Simulation summary

With r2SCAN+D3(BJ), we obtain for As2S3O2 in C2/c (remark: doubtful) an energy of formation of -0.3 eV/atom. With r2SCAN+U, we obtain for NaFe(SO4)F in C2/c an energy of formation of -2.0 eV/atom.